formula  space group  method  complexity factor of the electrons by G0W0  electron mass by G0W0, in the lightest direction [mₑ]  electron mass by G0W0, in the heaviest direction [mₑ]  assured complexity factor of the electrons by G0W0  assured density-of-states mass of the electrons by G0W0 [mₑ]
Ag2HgSiSe2S2  C2  G0W0 from r2SCAN  1  0.17  0.23  1  0.18